Calculated properties

AgInTe2 (space group I-42d) by HSE06+D3 → calculated band gap 1.1 eV [experimental value: band gap = 0.99 eV (300 K, indirect, absorption)]
Ga₄SeSi₂Te (space group I-4), at 2 GPa by HSE12 → calculated band gap 1.6 eV
Cu₃As (tricopper arsenide) (space group Pm-3m) by r²SCAN+D3(BJ) → calculated band gap 0.9 eV
K2CdZnCl6 (space group R-3) by HSE06 hybrid DFT → calculated band gap 3.7 eV
La3Zn3Al8 (space group Immm) by r2SCAN meta-GGA → calculated band gap 0.0 eV
MoO₇P₂ (space group P2₁) by HSE06 hybrid DFT → calculated band gap 2.0 eV
GaB2N2P (space group I-4m2), +2.4% biaxial strain in the (001) plane by DFT-LDA → calculated band gap 0.8 eV
F₃O₅V₃ (space group Cc) by HSE06 hybrid DFT → calculated band gap 2.1 eV